Simulation summary

Crystal & Space group & Functional & Result \\
\hline
C$_{10}$H$_{10}$F$_{6}$ClN$_{2}$P & #12 & HSE06+D3 & unit cell volume 699.8 Å³; number of formula units Z 2 \\
rock-salt CdTe & - & r2SCAN+rVV10 & volume of the conventional unit cell (Z = 4) 220.8 Å³ \\
In$_{3}$Al$_{2}$P$_{4}$Bi & #160 & WC & volume of the conventional unit cell (hexagonal axes, Z = 3) 780.4 Å³ \\
LaIrNi$_{2}$ & #160 & GGA-PBEsol & unit-cell volume (hexagonal axes, Z = 3) 220.6 Å³ \\
PbTiO$_{3}$ & #38 & MACE-MPA-0 (machine-learned potential) & conventional cell volume 131.1 Å³; number of atoms in the cell 10; volume per atom 13.11 Å³ \\
TiVPd$_{8}$ & #83 & MACE-MPA-0 (machine-learned potential) & unit cell volume (10 atoms) 151.0 Å³ \\
LaInSi2 & P-3m1 & HSE & cell volume (8 atoms) 188.5 Å³; volume per atom 23.56 Å³ \\
Ca2PtZn2 & C2/m & r²SCAN & unit cell volume (20 atoms) 450.0 Å³ \\
TiPt$_{3}$ & #139 & GGA-PBEsol & cell volume V (8 atoms) 118.9 Å³ \\
FeCoB & #46 & GGA-PBE & unit cell volume 106.8 Å³; number of atoms in the cell 12 \\
Hf3SnS8 & P-4m2 & GGA-PBE & conventional cell volume (12 atoms) 253.6 Å³; volume per atom 21.13 Å³ \\
BeZn3At8 & C2 & rVV10 & unit cell volume 946.3 Å³; number of formula units Z 2 \\
Sc$_{3}$Pt$_{2}$Al & #71 & MACE-MPA-0 (machine-learned potential) & unit cell volume 230.3 Å³; number of atoms in the cell 12 \\
AgGaSi & F-43m & r²SCAN & cell volume V (12 atoms) 220.7 Å³ \\
Ti$_{3}$N & #65 & HSE & unit cell volume (Z = 2) 108.3 Å³; volume per atom 13.54 Å³ \\
FeCuAl & #129 & r²SCAN & cell volume 73.92 Å³; number of atoms in the cell 6 \\
SrPt & #194 & GGA-PBE & unit-cell volume (Z = 2) 112.7 Å³; volume per atom 28.17 Å³ \\
SrGa2 & P6/mmm & TPSS & unit cell volume 77.19 Å³; number of atoms in the cell 3 \\
K$_{5}$AgO$_{2}$Se & #123 & r2SCAN+rVV10 & conventional cell volume 250.0 Å³; number of formula units Z 1 \\
Ta$_{2}$CSi & #25 & GGA-PBE & volume of the conventional unit cell 58.39 Å³; number of formula units Z 1 \\
α-Li$_{2}$O & - & rigid-ion Morse (force field) & cell volume V 98.83 Å³; number of atoms in the cell 12 \\
CsAg$_{2}$VO$_{4}$ & #122 & r2SCAN+rVV10 & conventional cell volume 504.0 Å³; number of formula units Z 4 \\
CuPbOS & #129 & rev-vdW-DF2 & conventional cell volume (Z = 2) 165.6 Å³ \\
LaMg$_{4}$ & #87 & r²SCAN & cell volume V (Z = 2) 263.0 Å³ \\
ottemannite Sn$_{2}$S$_{3}$ & #62 & HSE06+D3 & unit cell volume (Z = 4) 445.2 Å³; volume per atom 22.26 Å³ \\
TaTiMo & #156 & AM05 & unit cell volume (Z = 1) 48.72 Å³; volume per atom 16.24 Å³ \\
PtNi$_{5}$ & #12 & GGA-PBEsol & conventional cell volume (12 atoms) 135.8 Å³ \\
YSc$_{2}$AlN$_{4}$ & #66 & PET-OMAD-S+D3(BJ) (machine-learned potential) & unit cell volume 356.4 Å³; number of atoms in the cell 32 \\
InPd$_{4}$BiSb$_{2}$ & #44 & HSE & unit cell volume 331.1 Å³; number of formula units Z 2 \\
orthorhombic SiS2 & Ibam & PET-MAD-S 1.6+D3(BJ) (machine-learned potential) & cell volume V (12 atoms) 296.2 Å³ \\
RbKAg$_{2}$Cl$_{6}$ & #2 & GGA-PBEsol & conventional cell volume (10 atoms) 287.6 Å³ \\
YSi & Cmcm & r²SCAN & unit-cell volume (16 atoms) 349.0 Å³ \\